PtIr2PdGe2Si2 (space group Pm, monoclinic); GGA-PBEsol; enthalpy of formation -0.6 eV atom⁻¹